| formula | symmetry | functional | result |
|---|---|---|---|
| neodymium platinum silicide (NdPt2Si2) | P4/nmm, No. 129 | r2SCAN meta-GGA | cell volume (10 atoms) 177.8 Å³ |
| Sc2Rh4Pd2B | I4/mmm | r2SCAN meta-GGA | volume of the conventional unit cell (Z = 2) 257.6 Å³ |
| Lu4O4HF3 | Pm | SevenNet-l3i5 (machine-learned potential) | conventional cell volume (12 atoms) 148.2 Å³ |
| niobium boride (Nb2B) | R-3m, No. 166 | DFT (PBEsol) | unit-cell volume (hexagonal axes, 18 atoms) 250.8 Å³ |
| CaZn2N2 | P-3m1 | HSE06 hybrid DFT | conventional cell volume 61.99 Å³; number of formula units Z 1 |
| Ag16In16TeSe16S15 | P2, No. 3 | HSEsol | cell volume V 1643 Å³; number of formula units Z 1 |
| lithium silver nickel telluride (LiAgNiTe2) | C2/m, No. 12 | PET-OMat-S (machine-learned potential) | cell volume V 256.3 Å³; number of formula units Z 2 |
| Ba-Sr-Pa-Ir compound BaSrPa2Ir4 | P21/m, No. 11 | r2SCAN meta-GGA | unit cell volume 394.6 Å³; number of atoms in the cell 16; volume per atom 24.66 Å³ |
| SrGe2I5Br | Cm, No. 8 | r²SCAN+rVV10 | unit cell volume (Z = 2) 691.8 Å³ |
| LiGeTaO5 | C2/c, No. 15 | DFT (PBE) | unit-cell volume (32 atoms) 410.1 Å³ |
| potassium silver arsenide (KAg2As2) | I4/mmm, No. 139 | r2SCAN meta-GGA | volume of the unit cell (Z = 2) 224.3 Å³; volume per atom 22.43 Å³ |
| scandium gallium nitride (Sc2GaN3) | I4/mmm, No. 139 | r2SCAN meta-GGA | unit cell volume (12 atoms) 130.8 Å³; volume per atom 10.90 Å³ |